DFT results

When Ni5Pt in Cmmm is calculated with GGA-PBEsol, the plasma energy (carriers by spin, majority) is 4.3 eV, the states at Fermi level (carriers by spin, majority) is 0.18 per eV per atom, the electron phonon coupling lambda (carriers by spin, majority) is 0.076, the transport electron phonon coupling (carriers by spin, majority) is 0.07, the plasma energy (carriers by spin, minority) is 4.1 eV and the states at Fermi level (carriers by spin, minority) is 1.45 per eV per atom.
When Mo5Si3 in P63/mcm is calculated with r²SCAN, the plasma energy is 3.3 eV, the root mean square Fermi speed is 0.29 ×10⁶ m/s, the coupling weighted logarithmic mean phonon energy is 20 meV, the coupling weighted root mean square phonon energy is 24 meV, the lambda times mean square phonon energy is 360 meV² and the phonon energy below which half of lambda lies is 18 meV.
When cubic BaAl2 in Fd-3m, cubic is calculated with r²SCAN, the plasma energy is 4.9 eV, the root mean square Fermi speed is 0.69 ×10⁶ m/s, the states of both spins at Fermi level is 0.49 per eV per atom, the electron phonon coupling lambda is 0.65, the transport electron phonon coupling is 0.66 and the phonon energy below which half of the transport coupling lies is 14 meV.
When tetragonal VMnPd6 in P4/mmm, tetragonal is calculated with GGA-PBEsol, the plasma energy (carriers by spin, each) is 2.1 eV, the states at Fermi level (carriers by spin, each) is 0.30 per eV per atom, the electron phonon coupling lambda (carriers by spin, each) is 0.20 and the transport electron phonon coupling (carriers by spin, each) is 0.22.
When orthorhombic CaRhSn2 in Cmcm, orthorhombic is calculated with PBEsol with spin–orbit coupling, the plasma energy is 4.0 eV, the root mean square Fermi speed is 0.60 ×10⁶ m/s, the states of both spins at Fermi level is 0.38 per eV per atom, the electron phonon coupling lambda is 0.28, the transport electron phonon coupling is 0.28 and the phonon energy below which half of the transport coupling lies is 13 meV.
We ran r²SCAN on orthorhombic ordered W0.5Mo0.5 in Cmmm, orthorhombic and found that its plasma energy is 7.9 eV, its root mean square Fermi speed is 0.91 ×10⁶ m/s, its coupling weighted logarithmic mean phonon energy is 21 meV, its coupling weighted root mean square phonon energy is 23 meV, its lambda times mean square phonon energy is 180 meV² and its phonon energy below which half of lambda lies is 22 meV.